Computed values

crystal	symmetry	case	method	result
niobium metal	-	-2% uniaxial strain parallel to [110]	LDA	density of states within about 0.2 eV of the Fermi energy 1.528 states/eV per atom; average v_F 5.536 10⁵ m/s
TaVCN	P3m1, #156	constrained to the TaNbCN lattice	PW91	density of states within about 0.2 eV of the Fermi energy 0.834 states/eV per atom; average v_F 2.469 10⁵ m/s; spin polarisation of the electronic states near the Fermi level -3.39 %; highest spin moment of any atom 0.871 μB
β-lithium aluminide	Fd-3m, #227	-	r²SCAN	density of states within about 0.2 eV of the Fermi energy 0.135 states/eV per atom; free-carrier plasma energy averaged over all directions 2.575 eV; ρ × λ (directional average) 41.03 10⁻¹⁶ Ω m²
rock-salt carborundum	-	-	GGA-PBE	density of states within about 0.2 eV of the Fermi energy 0.153 states/eV per atom; average v_F 5.056 10⁵ m/s; total energy per atom referenced to the zinc-blende (B3) structure 744.7 meV/atom